B2Ir2Sr in Fddd, no. 70
functional: DFT-r2SCAN
⟨V_Bader⟩(Sr): 16.8 Å^3
⟨V_Bader⟩(Ir): 20.8 Å^3
⟨V_Bader⟩(B): 9.1 Å^3

ZnGa9Al2 in P4/mmm
functional: DFT-r2SCAN
⟨V_Bader⟩(Zn): 16.7 Å^3
⟨V_Bader⟩(Ga): 18.2 Å^3
⟨V_Bader⟩(Al): 14.8 Å^3

BaV8O21 in P-1
functional: DFT-r2SCAN
⟨V_Bader⟩(Ba): 25.7 Å^3
⟨V_Bader⟩(V): 6.7 Å^3
⟨V_Bader⟩(O): 14.4 Å^3

CuPd2Sn in Pmma, no. 51
functional: DFT-r2SCAN
⟨V_Bader⟩(Pd): 16.6 Å^3
⟨V_Bader⟩(Cu): 12.2 Å^3
⟨V_Bader⟩(Sn): 16.1 Å^3